| Crystal | Space group | Functional | min. optical phonon freq. at Γ (imag. as negative) [1/cm] |
|---|---|---|---|
| tetragonal Ta7Zr | P4/mmm | HSE06 | 52.83 |